* orthorhombic GaCe (Cmcm): SevenNet-l3i5 (machine-learned potential) (remark: doubtful: it relaxed to a cell whose proportions differ from the given one's by over 8%) cell volume (Z = 4) 201.5 Å³, volume per atom 25.18 Å³
* tetragonal NbAlPbLaO6 (I-4m2): MACE-MPA-0 (machine-learned potential) cell volume (20 atoms) 248.8 Å³
* rhombohedral CuAg3Se2 (R32): PBEsol cell volume (hexagonal axes) 365.0 Å³, number of atoms in the cell 18
* tetragonal Au2InN (P4/mmm): MACE-MPA-0 (machine-learned potential) cell volume (Z = 1) 91.28 Å³